First-principles data

Ba5LaTe6 in #12; r2SCAN+rVV10; bulk modulus 36 GPa
Fe2Co5Pt in R3m; PET-OMat-S (machine-learned potential); elastic constant C44 42.56 GPa; Poisson's ratio (Hill average) 0.363